Crystal; Symmetry; Theory; Result
BaScGeH; #187; DFT-PBEsol; cell volume V (4 atoms) 87.41 Å³
TiTaNbIr9; #99; MACE-MPA-0 (machine-learned potential); "cell volume V 179.8 Å³; number of formula units Z 1; volume per atom 14.99 Å³"
Si3CCl8; #2; r2SCAN+rVV10; "cell volume V 579.8 Å³; number of atoms in the cell 24"
La3Zn2Ga2; #12; DFT-HSE06; "cell volume V (14 atoms) 358.4 Å³; volume per atom 25.60 Å³"
BaIrAlO6; #149; DFT-PBEsol; cell volume V (Z = 1) 127.1 Å³
ordered InAs0.75P0.25; #215; DFT (LDA); "cell volume V 213.6 Å³; number of atoms in the cell 8"
PbZnTe2; #123; PET-OMat-S (machine-learned potential); cell volume V (8 atoms) 224.9 Å³
HfZrPdS6; P1; rev-vdW-DF2; cell volume V (9 atoms) 181.6 Å³